crystal, space group, case, experimental value, method, remark, result
hexagonal La₅NiGe₃, "P6₃/mcm, no. 193", -, -, r2SCAN meta-GGA, -, absorptive part ε_2 of the interband dielectric function averaged from 800 to 2500 nm 28
Sc₀.₆Si₀.₄O₁.₇ on a GaN substrate, -, -, -, r2SCAN with hybrid band edges, a learned potential made the glass; this method failed a lab check: barrier for electrons, conduction band discontinuity ΔE_c (positive if higher in Sc₀.₆Si₀.₄O₁.₇) 2.84 eV
orthorhombic AgGaSe₂, "Ibam, no. 72", -, "AgGaSe2 (I-42d): formation enthalpy -239.4 kJ/mol (298 K, EMF)", HSE06 hybrid DFT, doubtful: it relaxed to a cell whose proportions differ from the given one's by over 8%, formation enthalpy -0.49 eV atom⁻¹
chalcopyrite InAlAs2, I-42d, holes, -, HSE06 with spin–orbit coupling, -, maximum power factor divided by relaxation time at room temperature with a Seebeck coefficient magnitude of at least 100 μV/K 6.9 ×10¹⁰ W/(m K² s); maximum power factor divided by relaxation time at 600 K with a Seebeck coefficient magnitude of at least 100 μV/K 30 ×10¹⁰ W/(m K² s)
tetragonal RbIBr, "I4/mmm, no. 139", -, -, r2SCAN+rVV10 shifted to the HSE06 gap, -, n_∞ 2.05; ε_inf 4.22; refractive index n (λ = 589 nm) 2.30; Δn (long-wavelength limit) 1.017; birefringence value (Δn) at λ = 589 nm 1.512; direct-transition absorption onset at α = 1 × 10⁴ cm⁻¹ 2.96 eV
monoclinic CsScGeS₃, "P2₁/m, no. 11", -, -, HSE06 hybrid DFT, -, theoretical lowest direct bandgap 1.83 eV; theoretical E_g^SOC 1.76 eV
Ta10Al6B, P-31m, -, -, r2SCAN meta-GGA, -, Bader partial charge averaged over Ta sites 0.29 e; Bader partial charge averaged over Al sites -0.18 e; Bader partial charge averaged over B sites -1.81 e
"amorphous tin zinc hafnium gallium oxide (Zn/(Sn+Zn+Hf+Ga) = 0.29, Hf/(Sn+Zn+Hf+Ga) = 0.23, Ga/(Sn+Zn+Hf+Ga) = 0.14)", -, -, -, r2SCAN with HSE06's shift, a learned potential made the glass, n(633 nm) 2.022